DFT results

When Pt₂RuSc₃ (C2/m, No. 12) is calculated with HISS, the volume of the conventional unit cell is 203.5 Å³ and the number of formula units Z is 2.